Computed values

Within r²SCAN+rVV10, Cs<sub>3</sub>TaTe<sub>4</sub>(010) (Pnma, orthorhombic) is found to have a surface energy of 0.22 J/m².